PBE+D3(BJ) gives CdMgSn2O6 (space group R3) a volume of the conventional unit cell (hexagonal axes) of 376.3 Å³, a number of atoms in the cell of 30 and a volume per atom of 12.54 Å³.

HSE06 predicts that RbYbBr3 (space group Pm-3m) has a unit cell volume (5 atoms) of 181.3 Å³.